{"formula": "Rh11VO18", "sg": "P-3", "xc": "r2SCAN+U", "cell volume V (Z = 2) [Å³]": 632.4}
{"formula": "barium cerium arsenide BaCeAs₂", "sg": "Fd3̄m, #227", "xc": "r2SCAN", "cell volume V (64 atoms) [Å³]": 1993}
{"formula": "samarium nickel silicide SmNi₃Si₂", "sg": "P6/mmm, #191", "xc": "PBE", "cell volume V (Z = 1) [Å³]": 85.98}
{"formula": "zirconium iron nitride Zr₃FeN", "sg": "Cmcm, #63", "xc": "r2SCAN", "cell volume V [Å³]": 328.0, "number of formula units Z": 4}
{"formula": "magnesium tin bromide MgSnBr₆", "sg": "R3̄, #148", "xc": "HISS+SOC", "cell volume V (hexagonal axes, 24 atoms) [Å³]": 684.4}
{"formula": "barium manganese niobium oxide Ba₄Mn₂Nb₂O₁₁", "sg": "I4/mmm, #139", "xc": "PBEsol", "cell volume V (Z = 2) [Å³]": 536.9}
{"formula": "intermetallic Ta₂ZnPb", "sg": "Pmmm, #47", "xc": "PET-OMat-S (machine-learned potential)", "cell volume V [Å³]": 76.07, "number of formula units Z": 1}
{"formula": "stannite copper cadmium tin sulfide", "sg": "I4̄2m, #121", "xc": "PET-OMat-S (machine-learned potential)", "cell volume V [Å³]": 347.4, "number of formula units Z": 2, "volume per atom [Å³]": 21.71}
{"formula": "intermetallic SrPtIn₆", "sg": "P4/mmm, #123", "xc": "PBEsol", "cell volume V [Å³]": 202.8, "number of formula units Z": 1}
{"formula": "Cd₂Hg₂SeTe₃", "sg": "R3m, #160", "xc": "PBE", "cell volume V (hexagonal axes) [Å³]": 838.8, "number of atoms in the cell": 24, "volume per atom [Å³]": 34.95}
{"formula": "barium cobalt tantalum oxide Ba₂CoTaO₆", "sg": "I4/mmm, #139", "xc": "r2SCAN+U", "cell volume V (20 atoms) [Å³]": 266.4}
{"formula": "CdO", "sg": "F-43m", "xc": "SevenNet-0 (machine-learned potential)", "cell volume V [Å³]": 136.4, "number of formula units Z": 4}
{"formula": "CsPbBr3", "sg": "P4/mbm", "xc": "PET-OMAD-S (machine-learned potential)", "cell volume V [Å³]": 391.3, "number of atoms in the cell": 10, "volume per atom [Å³]": 39.13}
{"formula": "AgCd2GaSe4", "sg": "I-42m", "xc": "LDA", "cell volume V [Å³]": 409.8, "number of atoms in the cell": 16, "volume per atom [Å³]": 25.61}
{"formula": "strontium cerium vanadium oxide SrCeVO₄", "sg": "I4mm, #107", "xc": "r2SCAN+U", "cell volume V (Z = 2) [Å³]": 187.6}
{"formula": "lutetium copper zinc phosphide LuCu₂Zn₂P₃", "sg": "R3̄m, #166", "xc": "r2SCAN", "cell volume V (hexagonal axes) [Å³]": 393.6, "number of atoms in the cell": 24}
{"formula": "Hf₃Zr₂S₃Se₇", "sg": "P3m1, #156", "xc": "r2SCAN+D3(BJ)", "cell volume V [Å³]": 366.9, "number of atoms in the cell": 15, "volume per atom [Å³]": 24.46}
{"formula": "rock-salt LiBr", "sg": "Fm-3m", "xc": "PET-MAD-S 1.6 (machine-learned potential)", "cell volume V (Z = 4) [Å³]": 163.6, "volume per atom [Å³]": 20.45}
{"formula": "AlBSe₃", "sg": "Cc, #9", "xc": "r2SCAN+D4", "cell volume V (Z = 4) [Å³]": 417.4}
{"formula": "ScAuSn5", "sg": "P4/mmm", "xc": "r2SCAN", "cell volume V (7 atoms) [Å³]": 176.1, "volume per atom [Å³]": 25.16}
{"formula": "Li₂AcBS₄", "sg": "I4̄2m, #121", "xc": "r2SCAN", "cell volume V [Å³]": 303.7, "number of formula units Z": 2}
{"formula": "EuLuN2", "sg": "P4/nmm", "xc": "r2SCAN", "cell volume V [Å³]": 117.1, "number of formula units Z": 2}
{"formula": "zircon-type yttrium chromate(V)", "xc": "r2SCAN+U, at 300 K with vibrations", "cell volume V (Z = 4) [Å³]": 318.2}
{"formula": "BaPbF4", "sg": "P4/mmm", "xc": "PBEsol", "remark": "doubtful", "cell volume V (Z = 1) [Å³]": 108.6}